{"formula": "sodium bismuth oxide Na3Bi3O8", "sg": "Pm", "xc": "r2SCAN", "shear modulus of elasticity [GPa]": 36.4, "elastic modulus (E) [GPa]": 93}
{"formula": "Na2AgAuO2", "sg": "Fmmm", "case": "temperature: 300", "xc": "Boltzmann equation in PET-MAD, on a structure that the potential relaxed and DFT didn't", "isotropic average of the lattice thermal conductivity κ_l at 300 K from MLP-based BTE calculations [W m-1 K-1]": 4.17, "lattice thermal conductivity along the most conductive direction at 300 K from the Boltzmann transport equation with a machine-learned potential [W m-1 K-1]": 4.51, "MLIP-BTE phonon thermal conductivity at 300 K, minimised over all directions [W m-1 K-1]": 3.62, "max-to-min anisotropy ratio of the phonon thermal conductivity at 300 K from BTE calculations with a machine-learned force field": 1.25, "mean lattice contribution to the thermal conductivity at 300 K with all elements monoisotopic (Boltzmann equation, machine-learnt potential) [W m-1 K-1]": 4.18, "mean relative phonon linewidth at 300 K (BTE, machine-learning potential) [%]": 2.1}